formula  symmetry  method  result
Sb2STeSe  #10  r2SCAN+D4  unit cell volume (10 atoms) 282.6 Å³
Li4FeOsO6  #5  PBE+U  unit cell volume (24 atoms) 223.0 Å³
VRh  #51  LDA  unit cell volume (Z = 2) 51.76 Å³
Pb3Ti2O7  #139  r²SCAN  unit cell volume (Z = 2) 319.2 Å³
Sc2Te5O13  #2  r2SCAN+rVV10  unit cell volume (Z = 2) 559.6 Å³
ordered Sn0.5Ge0.5  #164  SCAN  unit cell volume 114.6 Å³; number of atoms in the cell 4; volume per atom 28.64 Å³
TaAu  #129  MS2  unit cell volume 68.57 Å³; number of atoms in the cell 4; volume per atom 17.14 Å³
Tl2Ni3S4  #69  r²SCAN  unit cell volume 747.7 Å³; number of atoms in the cell 36
Rh5Cu3  #65  r2SCAN+rVV10  unit cell volume 206.7 Å³; number of atoms in the cell 16; volume per atom 12.92 Å³
Rh5Ga2Ge  #55  r²SCAN  unit cell volume 220.5 Å³; number of atoms in the cell 16
BiSb3Te6  #8  PBE+D3(BJ)  unit cell volume 625.2 Å³; number of formula units Z 2
AgSn2  #139  GGA-PBE  unit cell volume (6 atoms) 145.8 Å³
Zn3SeTe2  #9  Stillinger-Weber (force field)  unit cell volume (24 atoms) 634.5 Å³
SrMg11Al  #12  r²SCAN  unit cell volume 625.8 Å³; number of atoms in the cell 26; volume per atom 24.07 Å³
2H-ZnSe  -  GGA-PBEsol  unit cell volume (Z = 2) 89.69 Å³
SrHgSe2  #166  r²SCAN  unit cell volume (hexagonal axes) 463.3 Å³; number of atoms in the cell 12